Computed values

formula; space group; case; functional; frequency of the lowest Γ-point optical mode (negative values denote imaginary frequencies) [cm^-1]
LuNi₂Si₂; I4/mmm; +2% strain applied along the [100] axis; PET-OMat-S (machine-learned potential); 130.0